Heusler TbPd₂Sn was studied in DFT (PBEsol), where its volume of the conventional unit cell equals 300.3 Å³, its number of formula units Z equals 4 and its volume per atom equals 18.77 Å³.
CsTlCu₂Br₃Cl (space group P1, triclinic) was studied in PET-MAD-S 1.6+D3(BJ) (machine-learned potential), where its volume of the conventional unit cell (Z = 1) equals 257.4 Å³.
Within DFT (PBEsol), TaNb2Ag6In3 (space group Cmmm) is found to have a volume of the conventional unit cell (24 atoms) of 431.6 Å³.
Within DFT (r2SCAN), VWCN (space group R3m) is found to have a volume of the conventional unit cell (hexagonal axes, Z = 3) of 117.7 Å³.
PdAu₂Zn intermetallic (space group P4mm, tetragonal) was studied in DFT (PBEsol), where its volume of the conventional unit cell equals 61.66 Å³ and its number of atoms in the cell equals 4.
Within DFT (PBE), BaSrPb₆ intermetallic (space group Fm-3m, cubic) is found to have a volume of the conventional unit cell of 1057 Å³ and a number of formula units Z of 4.
Within revTPSS, LaCoGe₃ (lanthanum cobalt germanide) (space group I4mm, tetragonal) is found to have a volume of the conventional unit cell of 181.2 Å³, a number of formula units Z of 2 and a volume per atom of 18.12 Å³.
Within r²SCAN+rVV10, Sr₂AlGeAs (space group P2₁/m, monoclinic) is found to have a volume of the conventional unit cell of 293.3 Å³ and a number of formula units Z of 2.
Within vdW-DF3-opt2, δ-Y2S3 (space group P21/m) is found to have a volume of the conventional unit cell of 702.0 Å³ and a number of atoms in the cell of 30.
BaHfCo4Si4 (space group P4/mmm) was studied in DFT (r2SCAN), where its volume of the conventional unit cell equals 157.1 Å³, its number of formula units Z equals 1 and its volume per atom equals 15.71 Å³.
Within DFT (PBEsol), Cd₃In₂SnO₈ (cadmium indium tin oxide) (space group Cm, monoclinic) is found to have a volume of the conventional unit cell (28 atoms) of 399.5 Å³.
ScHfTiB₆ (scandium hafnium titanium boride) (space group P-6m2, hexagonal) was studied in r²SCAN+rVV10, where its volume of the conventional unit cell equals 84.87 Å³, its number of formula units Z equals 1 and its volume per atom equals 9.430 Å³.